DFT results

C₂H₇BF₄N₄O [P2₁/c, no. 14] | r²SCAN+rVV10 | E_hull 19 meV/atom | cohesive energy of the solid 4.55 eV per atom | theoretical density 1.92 g/cm3
Ag2 Pu1 Rb2 S4 [C2/m, no. 12] | r²SCAN+rVV10 | E_hull 0.0 meV/atom | cohesive energy of the solid 3.90 eV per atom | theoretical density 5.59 g/cm3 | SOC-corrected formation energy -1.234 eV per atom
Nd2Mo4O15 [P-1] | DFT-r2SCAN (remark: 4f levels left out) | E_hull 0.0 meV/atom | theoretical density 4.55 g/cm3
K2Cu3Zn(PO4)3F [P21/m] | DFT-r2SCAN | E_hull 0.0 meV/atom | cohesive energy of the solid 4.74 eV per atom | theoretical density 3.81 g/cm3
Al1 Hf1 Ir1 Mn1 [I-4m2, no. 119] | DFT-r2SCAN | E_hull 46 meV/atom | cohesive energy of the solid 5.79 eV per atom | theoretical density 11.91 g/cm3 | SOC-corrected formation energy -0.719 eV per atom
barium hexachloroplatinate [C2/c, no. 15] | r²SCAN+rVV10 | E_hull 0.0 meV/atom | cohesive energy of the solid 3.63 eV per atom | theoretical density 4.22 g/cm3 | SOC-corrected formation energy -1.609 eV per atom [experiment: BaPtCl6 (phase not stated): formation enthalpy -284.9 kcal/mol (298 K)]
I6 Pu1 Sc2 [C2/m, no. 12] | r²SCAN+rVV10 | E_hull 9 meV/atom | cohesive energy of the solid 3.65 eV per atom | theoretical density 5.79 g/cm3 | SOC-corrected formation energy -1.297 eV per atom
As2 Co1 Ir1 Zr2 [Pm, no. 6] | DFT-r2SCAN | E_hull 25 meV/atom | cohesive energy of the solid 5.78 eV per atom | theoretical density 9.10 g/cm3 | SOC-corrected formation energy -0.946 eV per atom
Ag2 S4 Si1 Te1 [P1, no. 1] | r²SCAN+rVV10 | E_hull 59 meV/atom | cohesive energy of the solid 3.54 eV per atom | theoretical density 4.77 g/cm3 | SOC-corrected formation energy -0.288 eV per atom
C₁₄H₂₀CoN₁₀O₈ [P-1, no. 2] | r²SCAN+rVV10 | E_hull 127 meV/atom | cohesive energy of the solid 4.79 eV per atom | theoretical density 1.84 g/cm3
Na4 Pu3 Rh1 S8 [R-3m, no. 166] | DFT-r2SCAN | E_hull 72 meV/atom | cohesive energy of the solid 4.31 eV per atom | theoretical density 5.55 g/cm3 | SOC-corrected formation energy -1.607 eV per atom
chlorofluoromethane [P2₁, no. 4] | r²SCAN+rVV10 | E_hull 229 meV/atom | cohesive energy of the solid 3.61 eV per atom | theoretical density 1.81 g/cm3
Ba1 N2 V1 [Cmce, no. 64] | DFT-r2SCAN | E_hull 25 meV/atom | cohesive energy of the solid 5.36 eV per atom | theoretical density 5.43 g/cm3
As12 Ba14 Sn3 [R3, no. 146] | r²SCAN+rVV10 | E_hull 0.0 meV/atom | cohesive energy of the solid 3.96 eV per atom | theoretical density 5.41 g/cm3 | SOC-corrected formation energy -1.264 eV per atom
AgVO3 [P21/m] | DFT-r2SCAN | E_hull 7 meV/atom | cohesive energy of the solid 5.06 eV per atom | theoretical density 4.63 g/cm3 [experiment: AgVO3 (orthorhombic): density 5200 kg/m³]
Ac1 K2 Np1 S4 [P2/m, no. 10] | r²SCAN+rVV10 | E_hull 11 meV/atom | cohesive energy of the solid 4.92 eV per atom | theoretical density 4.81 g/cm3 | SOC-corrected formation energy -2.028 eV per atom
K2Tl3AgBr6 [C2/m] | r²SCAN+rVV10 | E_hull 40 meV/atom | cohesive energy of the solid 2.92 eV per atom | theoretical density 5.37 g/cm3 | SOC-corrected formation energy -1.132 eV per atom
gallium oxychloride [Pmmn, no. 59] | r²SCAN+rVV10 | E_hull 4 meV/atom | cohesive energy of the solid 4.19 eV per atom | theoretical density 4.23 g/cm3
Cu1 F6 Li1 Tl1 [C2/c, no. 15] | r²SCAN+U | E_hull 18 meV/atom | theoretical density 5.97 g/cm3 | SOC-corrected formation energy -2.221 eV per atom
Fr2 Mn1 S2 [Ibam, no. 72] | r²SCAN+rVV10 | E_hull 0.0 meV/atom | theoretical density 5.62 g/cm3 | SOC-corrected formation energy -1.308 eV per atom
Pb2YSbO6 [C2/c] | DFT-r2SCAN | E_hull 12 meV/atom | cohesive energy of the solid 5.00 eV per atom | theoretical density 8.28 g/cm3 | SOC-corrected formation energy -2.002 eV per atom
Ba1 F5 Y1 [C2/c, no. 15] | DFT-r2SCAN | E_hull 144 meV/atom | cohesive energy of the solid 5.76 eV per atom | theoretical density 3.58 g/cm3
Ga2 Ge2 O7 [C2/m, no. 12] | DFT-r2SCAN | E_hull 82 meV/atom | cohesive energy of the solid 4.89 eV per atom | theoretical density 5.33 g/cm3
Bi4GeTe7 [P-3m1] | r²SCAN+rVV10 | E_hull 11 meV/atom | cohesive energy of the solid 2.87 eV per atom | theoretical density 7.44 g/cm3 | SOC-corrected formation energy -0.160 eV per atom [experiment: density 7.61 g/cm³ (hexagonal), formation enthalpy -191 kJ/mol, or -0.165 eV/atom]